Simulation summary

Within r²SCAN+U, trigonal MnInPuCl6 [No. 163] is found to have a n(Mn 3d) per atom summed over filled states of 5.2, an occupied Mn 3d band center relative to the valence band maximum of -3.37 eV, a n(In 5s) per atom summed over filled states of 2.0, an occupied In 5s band center relative to the valence band maximum of -1.91 eV, a n(In 5p) per atom summed over filled states of 0.6 and a n(Pu 6d) per atom summed over filled states of 1.7.
Within r²SCAN+rVV10, orthorhombic Y3ScSb2 [No. 72] is found to have an electronic DOS at the Fermi energy of 0.63 per eV per atom.
Within r²SCAN, monoclinic Ir2O2F3 [No. 15] is found to have an E_form of -1.29 eV per atom.
the interface between CaBi2 and Si(001) was studied in r²SCAN with HSE06 band edges (remark: this method failed its lab check), where its Schottky barrier Φ_n equals 0.49 eV and its Schottky barrier Φ_p equals 0.63 eV.
Within r²SCAN, tetragonal TbNiB4 [No. 139] is found to have a resistivity × MFP, worst axis of 22.8 ×10⁻¹⁶ Ω m².
triclinic Y4FeGa [No. 2] was studied in r²SCAN, where its PDOS(E_F) of yttrium 4d orbitals per eV per atom of Y equals 0.65, its PDOS(E_F) of iron 3d orbitals per eV per atom of Fe equals 0.47, its PDOS(E_F) of gallium 4s orbitals per eV per atom of Ga equals 0.021 and its PDOS(E_F) of gallium 4p orbitals per eV per atom of Ga equals 0.38.
Within optB86b-vdW, GeSbTe3 [R3m] is found to have an average volume per atom of 29.9 Å³ per atom.
Within r²SCAN, TbCd3 [Cmcm] is found to have an E_form of -0.34 eV per atom.